We ran DFT-r2SCAN on the (001) facet of ordered MnGa<sub>0.25</sub>Al<sub>0.75</sub> (Pmmm) (MnGa termination above MnAl) and found that its workfunction is 4.47 eV.
We ran DFT-r2SCAN on the (100) facet of GdBe<sub>13</sub> (Fm-3c) (half a layer of Gd termination above 2 Be) and found that its surface energy is 2.26 J/m².
We ran DFT-r2SCAN on the (102) facet of BaLa<sub>2</sub>ZnS<sub>5</sub> (I4/mcm) (La termination above S, from the bulk band edges) and found that its surface EA is 3.23 eV.
We ran DFT-r2SCAN on Ca<sub>2</sub>Si<sub>5</sub>N<sub>8</sub> (Cc) (remark: signs depend on the cell's orientation) and found that its electro-optic tensor element r<sub>13</sub> is -0.58 pm/V, its electro-optic tensor element r<sub>23</sub> is -0.46 pm/V, its electro-optic tensor element r<sub>33</sub> is -0.41 pm/V, its electro-optic tensor element r<sub>42</sub> is -0.23 pm/V, its electro-optic tensor element r<sub>62</sub> is 0.18 pm/V and its electro-optic tensor element r<sub>11</sub> is -0.16 pm/V.
When CsCdZnF<sub>6</sub> (Imma) is calculated with DFT-r2SCAN, the N_4d(E<sub>F</sub>) of Cd in states/(eV·Cd atom) is 0.13, the N_3d(E<sub>F</sub>) of Zn in states/(eV·Zn atom) is 0.51 and the N_2p(E<sub>F</sub>) of F in states/(eV·F atom) is 0.26.
We ran DFT-r2SCAN on the (110) facet of Gd<sub>3</sub>AlO<sub>6</sub> (Cmc2<sub>1</sub>) (O termination above Gd, O and Al, from the bulk band edges) and found that its surface ionization potential is 5.28 eV.
When Mo3VS7Te (Pm) is calculated with HSE06+D3(BJ) (remark: doubtful: it includes the strain energy of another functional's geometry), the E<sub>f</sub> is -0.93 eV/atom.
When C<sub>14</sub>H<sub>14</sub>N<sub>4</sub>O<sub>2</sub> (P-1) is calculated with r2SCAN+rVV10, the density of states effective mass for electrons is 5.8 mₑ, the effective conduction band density of states (300 K) is 3.5e+20 per cm³, the E<sub>CB2</sub> − E<sub>CB1</sub> is 0.06 eV, the valence band DOS mass is 16 mₑ, the valence band effective density of states N<sub>v</sub> at 300 K is 1.6e+21 per cm³ and the energy separation between the two highest valence bands is 0.02 eV.
We ran r2SCAN+rVV10 on Ba<sub>4</sub>NiI<sub>3</sub> (P2/c) and found that its hull distance is 15 meV per atom, its atomisation energy per atom is 3.44 eV/atom, its crystallographic density D<sub>x</sub> is 4.82 g/cm3 and its SOC-corrected formation energy is -1.154 eV/atom.
When Ti<sub>2</sub>RhAu (P4/mmm) is calculated with DFT-r2SCAN, the ε′(633 nm) is -3.7 and the Im(ε) at 633 nm is 19.
When Mn<sub>11</sub>Fe(PO<sub>4</sub>)<sub>12</sub> (Pm) is calculated with r2SCAN+U, the distance between the nearest phosphorus and oxygen atoms is 1.51 angstrom, the distance between the nearest manganese and oxygen atoms is 1.86 angstrom and the distance between the nearest iron and oxygen atoms is 1.92 angstrom.
We ran DFT-r2SCAN on Hf<sub>2</sub>N<sub>2</sub>S (P6<sub>3</sub>/mmc) (evaluated at temperature T = 600 K) and found that its lattice thermal conductivity κ<sub>L</sub> of an individual 100 nm crystallite along the a axis is 7.8 W m-1 K-1, its intragranular κ<sub>lat</sub> along the b axis (grain size 100 nm) is 7.8 W m-1 K-1 and its c-axis κ<sub>ph</sub> within one 100 nm crystallite is 3.1 W m-1 K-1.